DFT results

SrAgAsO4 (#63), substitutional Mo on the As site (Mo_As), chemical potentials set by the host's decomposition products by r²SCAN with HSE06 band edges (remark: further charges may be stable) => formation energy E_f of the defect with charge +1 for a Fermi level at the top of the valence band -0.69 eV, formation energy E_f of the defect with charge 0 for a Fermi level at the top of the valence band 1.92 eV, formation energy E_f of the defect with charge -1 for a Fermi level at the top of the valence band 5.43 eV
Ti6Mn5Ru (#71) by r²SCAN => Ti 3d orbital occupancy per atom 2.9, centroid of the occupied Ti 3d PDOS (E_F = 0) -1.85 eV, Mn 3d orbital occupancy per atom 5.9, centroid of the occupied Mn 3d PDOS (E_F = 0) -1.94 eV, Ru 4d orbital occupancy per atom 7.4, centroid of the occupied Ru 4d PDOS (E_F = 0) -2.84 eV
SrNi2In3 (#63) by r²SCAN => DOS(E_F) 0.57 per eV per atom
Cs3HSe2O8 (#15) by r²SCAN => V_zz at the H nucleus -0.34 ×10²¹ V/m², η_Q(H) 0.75, H quadrupolar coupling magnitude 0.023 MHz, highest H NQR frequency 0.022 MHz, V_zz at the Se nucleus 7.11 ×10²¹ V/m², η_Q(Se) 0.08
CuGa2AsSe2 (I-4m2) by AFQMC on cohesion (against r²SCAN) => auxiliary-field quantum Monte Carlo correction to the cohesive energy 0.05 eV atom⁻¹
GaMoF6 (#148) by r²SCAN+U => magnetic moment per atom 0.38 μB/atom
AcWO4F (#12) by r²SCAN => O 2p orbital occupancy per atom 4.8, occupied O 2p band centre relative to the VBM -1.68 eV, F 2p orbital occupancy per atom 5.6, occupied F 2p band centre relative to the VBM -1.57 eV
Zr2NiP (#38) by r²SCAN => interband imaginary permittivity ε″ at 3 eV 11, interband imaginary permittivity ε″ at 5 eV 10